We ran r2SCAN meta-GGA on orthorhombic Zn2Ga3Al3 (space group Immm) and found that its unit cell volume is 256.5 Å³, its number of formula units Z is 2 and its volume per atom is 16.03 Å³.

When tetragonal AgCuTl2S4 (space group I-4) is calculated with r2SCAN+D4, the unit cell volume is 378.2 Å³ and the number of formula units Z is 2.

When Nb2Rh3In (space group P4/mmm) is calculated with r2SCAN meta-GGA, the unit cell volume (6 atoms) is 95.64 Å³ and the volume per atom is 15.94 Å³.

We ran PET-OMat-S (machine-learned potential) on Ti4C (space group R-3m) and found that its unit cell volume (hexagonal axes, Z = 3) is 225.8 Å³.

We ran r2SCAN meta-GGA on hexagonal lanthanum trialuminide (space group P63/mmc) and found that its unit cell volume is 198.6 Å³ and its number of formula units Z is 2.

When NaBO2 (space group R-3c) is calculated with RPBE, the unit cell volume (hexagonal axes, 72 atoms) is 880.6 Å³.

We ran DFT (PBE) on hexagonal WSi2 (space group P6222) and found that its unit cell volume (Z = 3) is 122.5 Å³.

We ran r2SCAN meta-GGA on rhombohedral K3TeBr (space group R-3) and found that its unit cell volume (hexagonal axes) is 1414 Å³ and its number of formula units Z is 6.

When monoclinic ordered Sn0.25Ge0.75O2 (space group C2/m) is calculated with r2SCAN meta-GGA, the unit cell volume (24 atoms) is 240.1 Å³.

When trigonal Cu2InAlO4 (space group P-3m1) is calculated with MACE-MPA-0 (machine-learned potential), the unit cell volume is 98.16 Å³ and the number of formula units Z is 1.

We ran MACE-MPA-0 (machine-learned potential) on trigonal Al3As2Sb (space group P3m1) and found that its unit cell volume is 151.4 Å³ and its number of atoms in the cell is 6.

When rhombohedral K4HgP2 (space group R-3m) is calculated with r2SCAN meta-GGA, the unit cell volume (hexagonal axes) is 751.2 Å³ and the number of formula units Z is 3.